DFT results

When ordered PbTe0.75Se0.25 (Pm-3m) is calculated with GFN1-xTB (tight binding) (remark: doubtful: the cell and its end members may not have kept one structure), the energy relative to the composition-weighted average of PbSe and PbTe in their Fm-3m forms is 26.61 meV per atom.